Calculated properties

Compound & Symmetry & Functional & Remark & Log moment slope with log volume & Hydrostatic bulk modulus [GPa] \\
\hline
Ti3CoNi2 & P-3m1, no. 164 & r2SCAN & - & 2.81 & 158 \\
Ba2NiPt4Sb3 & P-4m2 & r2SCAN & - & 0.94 & 95.6 \\
Ti2PtIn & P4/mmm & r2SCAN & - & 0.87 & 148 \\
CrVF5 & C2/c & r2SCAN+U & - & 0.04 & 84.1 \\
Sr3LaV4O12 & I4/m, no. 87 & r2SCAN+U & - & 0.61 & 186 \\
Cr3CAs & Cmcm, no. 63 & r2SCAN & - & 1.53 & 107 \\
CrNb3Se6 & P6_322, no. 182 & r2SCAN & - & 1.25 & 69.6 \\
Bi2MgNiO6 & P2_1/c, no. 14 & r2SCAN+U & - & 0.72 & 118 \\
Ca2AgSi & R3m, no. 160 & r2SCAN+rVV10 & - & -1.27 & 25.4 \\
L10 FeNi & P4/mmm, no. 123 & r2SCAN & - & 0.59 & 192 \\
AgZnCr4Se8 & F-43m, no. 216 & r2SCAN & - & 0.55 & 74.7 \\
BaMnNiAs2 & I-4m2 & r2SCAN & - & 0.79 & 57.9 \\
MoFePt6 & P4/mmm, no. 123 & r2SCAN & - & 1.05 & 259 \\
CaFe2PN & Cmcm, no. 63 & r2SCAN & - & 1.02 & 118 \\
Ti4Co2AgIn4 & P2/m & r2SCAN & - & 3.16 & 105 \\
TmFe2O4 & C2/m, no. 12 & r2SCAN+U & 4f moments left out & 0.07 & 167 \\
Ba12P6N & R-3, no. 148 & r2SCAN+rVV10 & - & 0.24 & 29.8 \\
BaSrPdAl & R3m & r2SCAN+rVV10 & - & -4.31 & 18.0 \\
MoNi8 & I4/mmm, no. 139 & r2SCAN & - & 3.46 & 234 \\
LaFeSiN & P4/nmm & r2SCAN & - & 1.37 & 137 \\
Sr2LaRh4Sb3 & P-4m2, no. 115 & r2SCAN & - & 2.63 & 92.0 \\
Sc8Co2Sn & C2/m, no. 12 & r2SCAN & - & 2.49 & 68.4 \\
CePd2Al3 & P6/mmm, no. 191 & r2SCAN & - & 1.30 & 111 \\
ScFe2CP & Cmcm, no. 63 & r2SCAN & - & 2.50 & 146 \\